DFT-HSE06 run on Y2Cu2O5 (Pna21), (100) surface, terminated by a half layer of O over Cu, Y, a half layer of O and O, from the bulk band edges finished: surface ionization potential = 6.61 eV
DFT-r2SCAN run on Fr4RbBr5 (Immm), (010) surface, 3.6 Å thick film finished: surface ionization potential = 5.72 eV
DFT-HSE06 run on SrNbVO6 (P3), (10-10) surface, ending in half a plane of SrO2 over V, from the bulk band edges finished: surface ionization potential = 7.71 eV
DFT-HSE06 run on I-Cu2WS4 (I-42m), (001) surface, ending in 2 S over Cu2W, from the bulk band edges finished: surface ionization potential = 6.31 eV
DFT-HSE06 run on cubic potassium manganese trifluoride, (210) surface, terminated by KF over MnF2, from the bulk band edges finished: surface ionization potential = 5.27 eV
DFT-PBEsol run on ordered Mg0.5Cd0.25Zn0.25Se (Cm), (010) surface, 4.2 Å thick film finished: surface ionization potential = 6.18 eV
HSEsol run on scandium thiophosphate, Ti_Sc center in a sheet, substitution level 1/6 finished: ionization potential = 6.53 eV
DFT-r2SCAN run on AgCdAlTe3 (I-42d), (110) surface finished: surface ionization potential = 5.59 eV